Calculated properties

r2SCAN predicts that antiperovskite La3InO (Pm-3m) has a shear modulus of 40 GPa and a Young's modulus of 100 GPa. r2SCAN predicts that Li2Ni2B (Immm) has a shear modulus of 22 GPa and a Young's modulus of 61 GPa. r2SCAN predicts that CaO₃Os (Pnma) has a shear modulus of 75 GPa and a Young's modulus of 201 GPa. When FeSbO4 (rutile, P42/mnm) is measured, the density is 6 g/cm³ (powder). r2SCAN+U predicts that FeSbO4 (I-4m2) has a shear modulus of 66.9 GPa, a Young's modulus of 177 GPa, a Poisson ratio of 0.32, a density of 5.39 g/cm³, a hydrostatic bulk modulus of 162 GPa and a universal anisotropy index of 0.94. r2SCAN gives Al₆NbZr (P4/mmm) a shear modulus of 105 GPa and a Young's modulus of 245 GPa. r2SCAN predicts that AuAs2Te (P2/m) has a shear modulus of 32.2 GPa, a Young's modulus of 83.9 GPa, a Poisson ratio of 0.30, a density of 8.71 g/cm³, a hydrostatic bulk modulus of 67.4 GPa and a universal anisotropy index of 1.5. r2SCAN+rVV10 gives La4GeBiTe2 (P2/m) a shear modulus of 32.6 GPa, a Young's modulus of 82.3 GPa, a Poisson ratio of 0.26, a density of 6.71 g/cm³, a hydrostatic bulk modulus of 57.6 GPa and a universal anisotropy index of 1.7. r2SCAN+D4 gives I₆VZr (P3̄1m) a shear modulus of 7 GPa and a Young's modulus of 17 GPa.